Within v2-sregTM, cubic PdCl2 (space group Pa-3) is found to have a density of states within about 0.4 eV of the Fermi energy of 0.648 states/eV per atom.

Within r²SCAN, rhombohedral InK6F12 (space group R-3) is found to have a V/N of 19.0 Å³ per atom.

tetragonal Al2Ir2CoTi2Li (space group P-4m2) was studied in r²SCAN, where its ρ × λ (worst axis) equals 21.6 ×10⁻¹⁶ Ω m².

Within r²SCAN, Y12Ni5Sn (space group Immm) is found to have a L* value of 77, a color coordinate a* of 0.00, a CIELAB b* of 1 and a C* (CIELAB color) of 1.